First-principles data

At the DFT-PBE level, MgS$_2$ (C2/m, no. 12) shows a cell volume V of 127.7 Å³ and a number of atoms in the cell of 6.
At the PET-MAD-S 1.6 (machine-learned potential) level, Ba6PtAs2 (C2/m) shows a volume of the conventional unit cell (Z = 2) of 868.6 Å³.
At the r²SCAN+rVV10 level, As$_2$LiSn$_2$ (R$\bar{3}$m, no. 166) shows a cell volume (hexagonal axes) of 349.1 Å³ and a number of formula units Z of 3.
According to PET-OMAD-S (machine-learned potential), AlAs$_2$HfTl (P$\bar{4}$m2, no. 115) has a cell volume (5 atoms) of 129.4 Å³.
At the DFT-r2SCAN level, CdSe$_3$Sn$_2$ (P$\bar{3}$m1, no. 164) shows a cell volume V (Z = 1) of 155.5 Å³.
At the r²SCAN+rVV10 level, KLi$_5$Se$_3$ (Amm2, no. 38) shows a cell volume V (18 atoms) of 360.9 Å³ and a volume per atom of 20.05 Å³.
At the DFT-PBEsol level, O$_6$PbSr$_2$Zr (P4/m, no. 83) shows a unit cell volume (10 atoms) of 142.2 Å³.
At the PET-MAD-S 1.6 (machine-learned potential) level, Au$_2$Ca$_2$Pb (P4/mbm, no. 127) shows a volume of the unit cell (10 atoms) of 253.9 Å³ and a volume per atom of 25.39 Å³.